First-principles data

Y2Ti4Al3C3 [C2/c] | r2SCAN | n(Y 4d) per atom summed over filled states 2.1 | n(Ti 3d) per atom summed over filled states 2.7 | band center ε_3d − E_F of occupied Ti states -2.21 eV | n(Al 3p) per atom summed over filled states 2.5 | band center ε_3p − E_F of occupied Al states -2.60 eV | n(C 2p) per atom summed over filled states 3.3
Ge3Se4 [C2/m] | r2SCAN | N_4s(E_F) of Ge in states/(eV·Ge atom) 0.20 | N_4p(E_F) of Ge in states/(eV·Ge atom) 0.075 | N_4p(E_F) of Se in states/(eV·Se atom) 0.34
Zn2Be2TeSe3 [Pm, monoclinic], +2% biaxial strain parallel to (100) | PBEsol | atomic volume 21.4 Å^3/atom
Fe4CoAl5 [P4/m], double counting: fixed, bands: pbesol, kelvin: 600 | PBEsol+DMFT at 600 K with a fixed double counting, paramagnetic | energy gap from paramagnetic DMFT 0.0 eV | DMFT mass enhancement 2.80 | linear specific-heat coefficient γ (DMFT, per f.u.) 66.9 mJ/(mol K²) | largest PM-state long-lived site magnetic moment along one axis calculated with DMFT 1.06 Bohr magnetons | largest equal-time local moment along one axis in DMFT 1.90 Bohr magnetons
TaCo2P2 [P-3m1] | PET-OMat-S (machine-learned potential) | lowest q = 0 optical phonon frequency ν_opt (minus sign if imaginary) 134.7 1/cm
Sc4Co3Zn [P4/mmm] | r2SCAN | mean atoms-in-molecules (AIM) basin volume for Sc 11.2 Å^3 | mean atoms-in-molecules (AIM) basin volume for Co 21.5 Å^3 | mean atoms-in-molecules (AIM) basin volume for Zn 22.0 Å^3
calcium thorium phosphate [P-1, triclinic] | r2SCAN + SOC | spin splitting of the valence band 0.00 meV | valence-band spin-splitting coefficient α 0.00 eV Å | conduction band spin-splitting energy 0.00 meV | conduction-band spin-splitting constant α 0.00 eV Å
HgCd2Mg2Te5 [Cm, monoclinic], under biaxial strain of +2% in the (001) plane, other dimensions fixed | r2SCAN | effective mass of electrons 0.12 mₑ
m-hafnia, sulfur-indium pair (S_O–In_Hf) | PBE0 (remark: a level of In_Hf–S_O may be missing) | complex binding energy ((In_Hf-S_O)^3+ formed from In_Hf^- + S_O^4+, energy cost of separating the pair) 1.75 eV | complex binding energy ((In_Hf-S_O)^+ formed from In_Hf^- + S_O^2+, energy cost of separating the pair) 1.01 eV | complex binding energy ((In_Hf-S_O)^- formed from In_Hf^- + S_O^0, energy cost of separating the pair) 0.70 eV
KAu3In4 [P4/mmm] | r2SCAN+rVV10 | magnetization M 0.00 μB per atom
InCuLa2S5 [Pnma, orthorhombic] | r2SCAN | rms vibrational amplitude of La in the a direction at 298 K 0.089 angstrom | square root of the b-axis mean-square displacement of La at 298 K 0.073 angstrom | La c-axis RMS displacement at 298 K 0.093 angstrom | rms vibrational amplitude of Cu in the a direction at 298 K 0.155 angstrom | square root of the b-axis mean-square displacement of Cu at 298 K 0.127 angstrom | Cu c-axis RMS displacement at 298 K 0.107 angstrom
ZrNi on an InGaAs2(001) substrate | r2SCAN | interfacial energy σ -0.59 J/m2